| formula | space group | functional | r2SCAN electron mean free path at 300 K [nm] |
|---|---|---|---|
| Pd-In compound Pd2In3 | P-3m1 | phonons alone in r²SCAN, at 300 K | 17.6 |
| B4 S1 Zr3 | R-3m | phonons alone in r²SCAN, at 300 K | 14.7 |